Calculated properties

GaCr3N (P-4m2) / r²SCAN / relative change in magnetic moment per unit volumetric strain, (dM/M)/(dV/V) 1.09 / bulk modulus of elasticity 128 GPa
GaCo5Mn4 (P4/mmm) / r²SCAN / relative change in magnetic moment per unit volumetric strain, (dM/M)/(dV/V) 0.43 / bulk modulus of elasticity 190 GPa